Computed values

RbCu2VS4 in Ama2, +2.25% shear strain between [100] and [010]; GGA-PBEsol; softest optical mode frequency at q = 0 (negative if unstable): 47.22 cm⁻¹
SrTe in P63/mmc; r²SCAN; volume: 38.2 A^3/atom
C12H44Cl6N6O4 in P-1; r²SCAN+rVV10; average QTAIM atomic volume of C: 7.8 Å^3; average QTAIM atomic volume of H: 4.2 Å^3; average QTAIM atomic volume of O: 19.4 Å^3; average QTAIM atomic volume of N: 10.3 Å^3; average QTAIM atomic volume of Cl: 34.2 Å^3
KYS2 in R-3m, +2% biaxial strain in the (11-20) plane, other dimensions held; r²SCAN+D3(BJ)-ATM; softest optical mode frequency at q = 0 (negative if unstable): 97.56 cm⁻¹; direction-averaged optical dielectric constant: 4.369; n_avg (long-wavelength limit, mean over directions): 2.090
CaGe2 in P63mc, holes; HSE06 + spin-orbit coupling; thermopower at 600 K for a doping level of 1e+18 cm⁻³: -57 μV K⁻¹; thermopower at 600 K for a doping level of 1e+19 cm⁻³: -56 μV K⁻¹; thermopower at 600 K for a doping level of 1e+20 cm⁻³: -47 μV K⁻¹
TbFe2SiC in Cmcm; r²SCAN; ρ_calc: 7.58 g/cc; formation energy with respect to competing phases: -12 meV per atom; density of states at the Fermi energy: 0.33 per eV per atom
Sr4Fe3IrO12 in P4/m; r²SCAN+U; bulk modulus K: 161 GPa
Li4Mn3HfS8 in R-3m; r²SCAN; net spin magnetic moment including spin–orbit interaction: 3.82 μB per formula unit
α-Hf2O(PO4)2 in C2/m, for T = 600 K; r²SCAN; lattice thermal conductivity κ_L in the a direction: 2.4 W m⁻¹ K⁻¹; b-direction phonon thermal conductivity k_ph: 4.1 W m⁻¹ K⁻¹; κ_lat (c axis): 1.6 W m⁻¹ K⁻¹
SiSbTe3 in R-3, sheet, 1 layer; r²SCAN+D3(BJ); cleavage energy: 0.29 J m⁻²
Zr3MoIn2C2 in P3m1; LDA; mean density of states in a window of roughly ±0.2 eV centred on E_F: 0.384 states/eV per atom
NiB4 in R-3m; r²SCAN; ρ_calc: 4.65 g/cc; formation energy with respect to competing phases: 65 meV per atom; E_coh per atom: 5.92 eV per atom; density of states at the Fermi energy: 0.16 per eV per atom
CsRbUO4 in I4mm; HSE06; calculated smallest direct gap: 3.88 eV; calculated band gap with SOC: 3.05 eV; calculated smallest same-k valence-to-conduction gap with SOC: 3.50 eV
NiSnF4 in P-1; r²SCAN+U; energy above the ground-state hull: 22 meV per atom; ρ_calc: 5.24 g/cc; formation energy per atom including spin-orbit coupling: -2.336 eV per atom
LiYSSe in R3m; PET-OMat-S (machine-learned potential); VRH shear modulus G: 23.63 GPa; VRH-averaged elastic modulus E: 59.98 GPa; elastic modulus C11: 98.40 GPa; elastic modulus C12: 28.67 GPa; elastic modulus C13: 19.65 GPa; elastic modulus C33: 66.40 GPa
C6H11N7O4 in P-1; r²SCAN+rVV10; ratio of bulk modulus to shear modulus: 2.56; longitudinal wave velocity: 4.83 km s⁻¹; transverse sound velocity: 2.45 km s⁻¹; average sound velocity: 2.74 km s⁻¹; Debye characteristic temperature: 403 K; minimum lattice contribution to the thermal conductivity: 1.3 W m⁻¹ K⁻¹